Within rigid-ion Morse (force field), anatase TiO2 (I41/amd) is found to have a unit-cell volume of 137.0 Å³ and a number of atoms in the cell of 12.
LaYO3 (Imma) was studied in SCAN+rVV10, where its unit-cell volume equals 306.0 Å³ and its number of atoms in the cell equals 20.
Within r²SCAN+rVV10, tetragonal iron indium selenide (FeIn2Se4) (I-4) is found to have a unit-cell volume (Z = 2) of 377.6 Å³.
Within OFR2, hexagonal BaPdO3 (P6_3/mmc) is found to have a unit-cell volume of 144.8 Å³, a number of formula units Z of 2 and a volume per atom of 14.48 Å³.
tetragonal BiSi2NbO8 (I-4m2) was studied in MACE-MPA-0 (machine-learned potential), where its unit-cell volume equals 288.1 Å³, its number of atoms in the cell equals 24 and its volume per atom equals 12.01 Å³.
monoclinic CdMnV2O7 (C2) was studied in r²SCAN+U, where its unit-cell volume (22 atoms) equals 294.6 Å³.
monoclinic Rh2In11 (Pm) was studied in r2SCAN, where its unit-cell volume (Z = 1) equals 333.7 Å³.
Within PET-OMat-S (machine-learned potential), tetragonal LaRh2PtB (P4/mmm) is found to have a unit-cell volume of 80.46 Å³ and a number of atoms in the cell of 5.
PdAu2Te6 (P-31m) was studied in r²SCAN+rVV10, where its unit-cell volume (Z = 1) equals 228.2 Å³.
Within vdW-DF-cx, orthorhombic Ag5CdSn2 (Pmm2) is found to have a unit-cell volume of 151.8 Å³, a number of atoms in the cell of 8 and a volume per atom of 18.98 Å³.
tetragonal PbVO2H (P4/mmm) was studied in PBEsol (remark: not the ground state; doubtful), where its unit-cell volume equals 56.79 Å³, its number of formula units Z equals 1 and its volume per atom equals 11.36 Å³.
Within PBE, trigonal CaGa2Al2As4 (P-3m1) is found to have a unit-cell volume of 212.3 Å³, a number of atoms in the cell of 9 and a volume per atom of 23.59 Å³.